DFT results

When iridarsenite (IrAs2) is calculated with PBEsol, the wavenumber of the lowest-lying optical phonon at the Brillouin zone centre (negative if imaginary) is 100.9 cm-1, the direction-averaged CLTE at 300 K is 5.832 ppm/°C, the Grüneisen γ(300 K) is 1.360, the heat capacity at constant pressure (300 K) is 69.36 J/(mol K) and the S_298.15 is 85.17 J/(mol K).
When Ti3Se4 [C2/m, No. 12] (+3.6% shear, axes [010] and [001]) is calculated with PBEsol+DMFT, the electronic specific heat coefficient Cel/T is 24.052 mJ/(mol K²).